DFT results

According to DFT-r2SCAN, PtSSi in P21/c, no. 14 has a volume of the conventional unit cell of 201.8 Å³, a number of atoms in the cell of 12 and a volume per atom of 16.82 Å³.